When L21 Ru2FeSi is calculated with GGA-PBEsol, the net moment is 3.71 μB/formula unit.
We ran GGA-PBE on Cs3Fe3O4(SeO3)2 [C2] and found that its net moment is 0.00 μB per formula unit.
We ran r2SCAN-L on Fe2InTaO6 [R3] and found that its magnetic moment is 0.28 μB/formula unit.
We ran r2SCAN+rVV10 on VSCl [Cc] and found that its net moment is 2.00 μB/formula unit.